compound & space group & method & result \\
\hline
CrF$_{3}$ & R$\bar{3}$c & vdW-DF3-opt2 & unit-cell volume (hexagonal axes, 24 atoms) 277.0 Å³; volume per atom 11.54 Å³ \\
In$_{3}$NiRh$_{2}$Y$_{3}$ & P$\bar{6}$2m & PBEsol & unit-cell volume (9 atoms) 180.6 Å³; volume per atom 20.06 Å³ \\
Pd$_{2}$ZrAg & P6$_{3}$/mmc & optPBE-vdW & unit-cell volume (8 atoms) 147.5 Å³ \\
W$_{2}$CdBaO$_{8}$ & I$\bar{4}$ & PET-MAD-S 1.6 (machine-learned potential) & unit-cell volume (Z = 2) 348.7 Å³ \\